MnRu4Ga3 [R-3m] by r2SCAN meta-GGA (remark: not the ground state) -> min. optical phonon freq. at Γ (imag. as negative) 117.1 cm^-1
RbLiCd3O4 [#8] by DFT (PBEsol) -> min. optical phonon freq. at Γ (imag. as negative) 61.41 cm^-1
TaAu4 [#87] by PET-OMat-S (machine-learned potential) -> min. optical phonon freq. at Γ (imag. as negative) 65.44 cm^-1
MoCo [#51] by HSE06 hybrid DFT -> min. optical phonon freq. at Γ (imag. as negative) 45.86 cm^-1
V2Cr3 [I4/mmm], +1% biaxial strain in the (110) plane by MACE-MPA-0 (machine-learned potential) -> min. optical phonon freq. at Γ (imag. as negative) 133.4 cm^-1
TiRuV2N4 [#156] by PET-OMat-S (machine-learned potential) -> min. optical phonon freq. at Γ (imag. as negative) 80.64 cm^-1
W2TiMoTe8 [#156] by rVV10 -> min. optical phonon freq. at Γ (imag. as negative) 14.33 cm^-1
Nb2CuSi2 [#71] by MACE-MPA-0 (machine-learned potential) -> min. optical phonon freq. at Γ (imag. as negative) 86.96 cm^-1
ThOHI [#166] by r²SCAN+D3(BJ) -> min. optical phonon freq. at Γ (imag. as negative) 49.00 cm^-1
Ca6ZrS8 [#225] by r2SCAN meta-GGA -> min. optical phonon freq. at Γ (imag. as negative) 108.1 cm^-1
Li2BaSiS4 [#121], at the lattice parameters of Li2RaSiS4 by DFT (PBEsol) -> min. optical phonon freq. at Γ (imag. as negative) 92.32 cm^-1, mean electronic dielectric constant ε∞ 4.692, static refractive index n(0) averaged over directions 2.166, extraordinary minus ordinary refractive index 0.020
InAl3SbAs3 [#156] by PET-MAD-S 1.6 (machine-learned potential) -> min. optical phonon freq. at Γ (imag. as negative) 41.15 cm^-1
V3Re5 [#123] by PET-OMat-S (machine-learned potential) -> min. optical phonon freq. at Γ (imag. as negative) 71.76 cm^-1
InAl2N3 [I-4m2] by DFT (PBEsol) -> min. optical phonon freq. at Γ (imag. as negative) 155.6 cm^-1, mean electronic dielectric constant ε∞ 5.658, static refractive index n(0) averaged over directions 2.379
Mo2Ru3Ir2Rh [#38] by PET-OMat-S (machine-learned potential) -> min. optical phonon freq. at Γ (imag. as negative) 107.2 cm^-1
TiRh2 [Cmmm], +1% biaxial strain in the (001) plane, other dimensions held by DFT (PBEsol) -> min. optical phonon freq. at Γ (imag. as negative) 102.9 cm^-1